Simulation summary

non-crystalline Hf0.59Al0.18Zr0.18Ti0.05O1.91
functional: r2SCAN+rVV10
remark: a learned potential made the glass
average Z*(Al): 3.05 e
average Z*(Hf): 4.98 e
average Z*(O): -2.43 e
average Z*(Ti): 4.70 e
average Z*(Zr): 5.13 e

non-crystalline Zr0.5Ti0.33W0.17O2.17
functional: r2SCAN+rVV10
remark: a learned potential made the glass
average Z*(O): -2.51 e
average Z*(Ti): 4.99 e
average Z*(W): 6.35 e
average Z*(Zr): 5.48 e